First-principles data

Within r²SCAN + spin-orbit coupling, conduction-band electrons in monoclinic TeOF₂ (#4) is found to have a Seebeck coefficient at 900 K (doping 1e+18 per cm³) of -734 μV/K, a Seebeck coefficient at 900 K (doping 1e+19 per cm³) of -535 μV/K, a Seebeck coefficient at 900 K (doping 1e+20 per cm³) of -338 μV/K and a Seebeck coefficient at 900 K (doping 1e+21 per cm³) of -154 μV/K.
Hole transport in triclinic AgBSe₂ (#2) was studied in r²SCAN + spin-orbit coupling (remark: The undoped crystal's own electrons and holes change the coefficient by 10 μV/K or more up to 10¹⁸ per cm³ at 900 K, and the second set's often at heavier doping and lower temperature too. Those values hang on the gap, and on giving electrons and holes the same relaxation time. r2SCAN usually makes a gap too narrow. HSE06 gives these bands a gap of 1.67 eV), where its Seebeck coefficient at 900 K (doping 1e+18 per cm³) equals 659 μV/K, its Seebeck coefficient at 900 K (doping 1e+19 per cm³) equals 485 μV/K, its Seebeck coefficient at 900 K (doping 1e+20 per cm³) equals 291 μV/K and its Seebeck coefficient at 900 K (doping 1e+21 per cm³) equals 120 μV/K.
Hole transport in trigonal BaGaGeH (#156) was studied in HSE06 + spin-orbit coupling, where its Seebeck coefficient at 900 K (doping 1e+18 per cm³) equals 442 μV/K, its Seebeck coefficient at 900 K (doping 1e+19 per cm³) equals 409 μV/K, its Seebeck coefficient at 900 K (doping 1e+20 per cm³) equals 237 μV/K and its Seebeck coefficient at 900 K (doping 1e+21 per cm³) equals 122 μV/K.
Hole transport in CuAu-ordered GaSb₀.₅As₀.₅ (#115) was studied in HSE06 + spin-orbit coupling, where its Seebeck coefficient at 900 K (doping 1e+18 per cm³) equals 78 μV/K, its Seebeck coefficient at 900 K (doping 1e+19 per cm³) equals 352 μV/K and its Seebeck coefficient at 900 K (doping 1e+20 per cm³) equals 193 μV/K.
Conduction-band electrons in tetragonal Ca₃W₂N₆ (#139) was studied in HSE06 + spin-orbit coupling, where its Seebeck coefficient at 900 K (doping 1e+18 per cm³) equals -3 μV/K, its Seebeck coefficient at 900 K (doping 1e+19 per cm³) equals -3 μV/K, its Seebeck coefficient at 900 K (doping 1e+20 per cm³) equals -4 μV/K and its Seebeck coefficient at 900 K (doping 1e+21 per cm³) equals -17 μV/K.
Conduction-band electrons in monoclinic ordered Sc₀.₁₂₅Ga₀.₈₇₅N (#8) was studied in HSE06 + spin-orbit coupling, where its Seebeck coefficient at 900 K (doping 1e+18 per cm³) equals -444 μV/K, its Seebeck coefficient at 900 K (doping 1e+19 per cm³) equals -251 μV/K and its Seebeck coefficient at 900 K (doping 1e+20 per cm³) equals -94 μV/K.
Within r²SCAN + spin-orbit coupling, hole transport in monoclinic Mg(BF₄)F (#15) (remark: The holes are so heavy that they may hop rather than move in bands, which the calculation assumes) is found to have a Seebeck coefficient at 900 K (doping 1e+18 per cm³) of 912 μV/K, a Seebeck coefficient at 900 K (doping 1e+19 per cm³) of 714 μV/K, a Seebeck coefficient at 900 K (doping 1e+20 per cm³) of 515 μV/K and a Seebeck coefficient at 900 K (doping 1e+21 per cm³) of 316 μV/K.
Holes in Hf2ON2 (I4/mmm) was studied in HSE06 + spin-orbit coupling, where its Seebeck coefficient at 900 K (doping 1e+18 per cm³) equals 773 μV/K, its Seebeck coefficient at 900 K (doping 1e+19 per cm³) equals 575 μV/K, its Seebeck coefficient at 900 K (doping 1e+20 per cm³) equals 376 μV/K and its Seebeck coefficient at 900 K (doping 1e+21 per cm³) equals 180 μV/K.